DFT results

According to r²SCAN+rVV10, Hf2Zr3P2Te4 (R-3m) has a CIELAB lightness of 73, a redness (a*) of 0.00, a colour coordinate b* of 0.00 and a chroma in the CIE L*a*b* colour space of 0.00.

At the DFT-r2SCAN level, Ba4SrInAl5 (P-6m2) shows a CIELAB lightness of 75, a redness (a*) of 2, a colour coordinate b* of 2 and a chroma in the CIE L*a*b* colour space of 3.

According to DFT-r2SCAN, CaRh₆Sn₆ (Immm, no. 71) has a CIELAB lightness of 74, a redness (a*) of 4, a colour coordinate b* of 3 and a chroma in the CIE L*a*b* colour space of 5.

According to DFT-r2SCAN, Ni3Bi2S2 (C2/m) has a CIELAB lightness of 76, a redness (a*) of 0.00, a colour coordinate b* of 0.00 and a chroma in the CIE L*a*b* colour space of 1.

According to DFT-r2SCAN, WAlB4 (Immm) has a CIELAB lightness of 70, a redness (a*) of 2, a colour coordinate b* of -1 and a chroma in the CIE L*a*b* colour space of 2.

According to DFT-r2SCAN, As₂BaNi₄ (Cmmm, no. 65) has a CIELAB lightness of 78, a redness (a*) of -2, a colour coordinate b* of 6 and a chroma in the CIE L*a*b* colour space of 7.

According to DFT-r2SCAN, HfFeAl (Imma) has a CIELAB lightness of 78, a redness (a*) of 1, a colour coordinate b* of 2 and a chroma in the CIE L*a*b* colour space of 2.

According to DFT-r2SCAN, BaCu₂In (R-3m, no. 166) has a CIELAB lightness of 80, a redness (a*) of -1, a colour coordinate b* of 21 and a chroma in the CIE L*a*b* colour space of 21.